compound  symmetry  method  result
NbSi2  P6/mmm  LDA  unit cell volume (Z = 1) 43.24 Å³
Zr3C2As  P63/mmc  PET-OMat-S (machine-learned potential)  unit cell volume (12 atoms) 183.6 Å³
Ru2TiAl  P4/mmm  r2SCAN  unit cell volume (4 atoms) 55.40 Å³; volume per atom 13.85 Å³
Hf3PAs  Cmcm  HSE06  unit cell volume (20 atoms) 388.0 Å³
Sc4Ti9C11  R-3m  r2SCAN  unit cell volume (hexagonal axes, Z = 3) 849.6 Å³; volume per atom 11.80 Å³
RbNaCdTe2  I-4m2  PET-OMAD-S (machine-learned potential)  unit cell volume 336.0 Å³; number of formula units Z 2
WRu2Zn  Fm-3m  PBEsol  unit cell volume (Z = 4) 221.8 Å³
CsAlHf2S5O  Amm2  PBE  unit cell volume (Z = 2) 474.0 Å³
CsTlPb2Br6  Pmn21  AM05  unit cell volume (20 atoms) 743.2 Å³
Pd2AgSn2  P-3m1  PBEsol  unit cell volume 96.33 Å³; number of formula units Z 1
CaPtSi  P213  r2SCAN  unit cell volume (12 atoms) 255.4 Å³
CaCr2(PO4)2  P-1  r²SCAN+U  unit cell volume 640.6 Å³; number of formula units Z 4; volume per atom 12.32 Å³